Calculated properties

Task: estimate the the RPA on formation and cohesion (on r²SCAN's orbitals) result for tetragonal Pd$_7$SnP$_2$ in I4/mmm, No. 139.
Answer: RPA atomization energy per atom 4.01 eV/atom

Task: estimate the r2SCAN result for Zr3RhPt2In2Al in Amm2.
Answer: elastic stiffness C11 168 GPa, elastic stiffness C12 116 GPa, elastic stiffness C13 131 GPa, elastic stiffness C22 244 GPa, elastic stiffness C23 103 GPa and elastic stiffness C33 240 GPa

Task: estimate the r2SCAN result for monoclinic ordered Ba$_{0.5}$Sr$_{0.5}$BiO$_3$ in P2$_1$, No. 4.
Answer: highest lattice vibrational frequency 589 cm⁻¹, frequency of the uppermost LO branch as q → 0 589 cm⁻¹, mean phonon frequency 238 cm⁻¹, Debye characteristic temperature from the first moment of the phonon spectrum 456 K, maximum phonon gap width Δω$_{max}$ 0 cm⁻¹ and zero-point energy 44.2 meV/atom

Task: estimate the r2SCAN result for a neutral N vacancy defect in orthorhombic Ti$_4$GaN$_2$ in Cmcm, No. 63 (N-rich).
Answer: E$_{form}$ 4.45 eV

Task: estimate the Boltzmann equation in r²SCAN result for orthorhombic Zr$_3$WN$_6$ in Cmc2$_1$, No. 36.
Answer: relative coherence contribution to the lattice thermal conductivity at 300 K (BTE, r2SCAN) 6.39 %, anisotropy factor κ$_{lat}$(max)/κ$_{lat}$(min) at T = 300 K from the BTE with the r2SCAN meta-GGA 1.67, lattice thermal conductivity along the least conductive direction at 300 K (BTE, r2SCAN) 4.63 W/m·K, r2SCAN BTE mode-averaged phonon linewidth normalized by frequency at 300 K 1.68 % and average κ$_L$ (r2SCAN, 300 K) 6.5 W/m·K

Q: What does PBEsol+DMFT at 600 K with a fixed double counting give for orthorhombic ZrTi$_2$O in Cmmm, No. 65?
A: The percentage of magnetic-ion-derived states at the poorer edge of the DMFT gap E$_g$, reported as 0 if E$_g$ is zero or set by a wide band is 0.00 %.

Q: What does HSE06 give for tetragonal MgAg$_2$SnSe$_4$ in I-42m, No. 121 (-0.5% biaxial strain in the (100) plane)?
A: The lowest zone-center optical phonon frequency (negative if imaginary) is 37.84 cm⁻¹.

Q: What does r2SCAN give for orthorhombic Sr$_2$PtAuGa$_4$ in Amm2, No. 38?
A: The ε″ (interband, 3 eV) is 12 and the ε″ (interband, 5 eV) is 5.2.

Task: estimate the a dielectric-dependent hybrid with spin–orbit coupling result for the PbZr$_{0.25}$Ge$_{0.75}$O$_3$–SrZr$_{0.5}$Ge$_{0.5}$O$_3$ heterointerface on a (001) YInO$_3$ substrate (remark: this method failed a lab check: barrier for electrons).
Answer: CBO (SrZr$_{0.5}$Ge$_{0.5}$O$_3$ − PbZr$_{0.25}$Ge$_{0.75}$O$_3$) 2.480 eV

Task: estimate the r2SCAN result for tetragonal ordered ZnTe$_{0.5}$Se$_{0.5}$ in P-4m2, No. 115.
Answer: K$_0$ 57 GPa

Q: What does r²SCAN with HSE06 band edges give for the Hf self-interstitial in orthorhombic HfSnO$_4$ in Cmmm, No. 65 (remark: further charges may be stable)?
A: The no-phonon line energy for hole trapping by the defect in charge state +2 is 2.54 eV and the mean energy of the phonons coupled to hole capture by a centre of charge +2 is 65 meV.

Q: What does r2SCAN give for orthorhombic Yb$_3$B$_5$O$_{12}$ in Pmna, No. 53?
A: The atomic volume is 9.1 Å3/atom.